Calculated properties

With r²SCAN, we obtain for CeCdAsO [P4/nmm] an electron effective mass in the ab plane of 1.1 m_0 and an electron effective mass along [001] of 4.7 m_0.

With HSE, we obtain for cubic Sn6SiO8 [F-43m, No. 216] a computed bandgap of 2.2 eV.

Calculations on monoclinic BaLa2TeO7 [P21/c, No. 14] with r²SCAN yield a computed bandgap of 3.9 eV.

Calculations on Te on the Zn site in sphalerite ZnTe with HSE yield a (2+/+) charge transition level above the VBM of 0.15 eV, a (2+/+) charge transition level below the CBM of 2.17 eV, a (+/0) charge transition level above the VBM of 0.62 eV, a (+/0) charge transition level below the CBM of 1.70 eV, a (0/−) charge transition level above the VBM of 1.33 eV and a (0/−) charge transition level below the CBM of 0.99 eV.

With HSE, we obtain for interstitial N in rhombohedral Sr2O(CN2) [R-3m, No. 166] a (+/0) charge transition level above the VBM of 1.41 eV, a (+/0) charge transition level below the CBM of 3.51 eV, a (0/−) charge transition level above the VBM of 2.34 eV and a (0/−) charge transition level below the CBM of 2.58 eV.

With HSE, we obtain for tetragonal FeMoSbO6 [P42nm, No. 102] a max abs(m) in Fe atomic spheres of 3.41 μ_B and a max abs(m) in Mo atomic spheres of 0.53 μ_B.

Calculations on orthorhombic Sr5Ca2Sn3N2 [Cmmm, No. 65] with r²SCAN yield a perceptual lightness L* of 69, a redness (a*) of -1, a b* of 0.00 and a chroma C* of 1.

Calculations on tetragonal SrY4Zn5 [P4/mmm, No. 123] with r²SCAN yield a perceptual lightness L* of 76, a redness (a*) of 0.00, a b* of 2 and a chroma C* of 2.

With r2SCAN+rVV10, we obtain for monoclinic Sr2CeThP4 [P2/m, No. 10] a pressure coefficient of the band gap dE_g/dP of 11.2 meV/GPa, a computed hydrostatic deformation potential of the gap (dE_g/dlnV) of -0.78 eV and a modulus of hydrostatic compression of 69.8 GPa.

Calculations on rutile GeO2 [P42/mnm, No. 136] (+2% uniaxial strain along [001]) with r²SCAN yield a total energy per atom referenced to zero strain of 4.823 meV atom⁻¹ and a uniaxial stress (tension positive) of 8.647 GPa.

Calculations on the tetragonal AlSbO4(101) surface [P-421m, No. 113] with r2SCAN+rVV10 yield a specific surface energy of 1.7 J/m^2.

With r²SCAN, we obtain for tetragonal ZrCuP [P4/nmm, No. 129] a plasma frequency of 3.14 eV, an RMS Fermi velocity of 5.37 ×10⁵ m/s, an electrical resistivity times electron MFP of 28.4 ×10⁻¹⁶ Ω m², a min. plasma freq. of 3.00 eV, a largest principal plasma frequency of 3.20 eV and a product of resistivity and electron mean free path along the most favourable axis of 27.4 ×10⁻¹⁶ Ω m².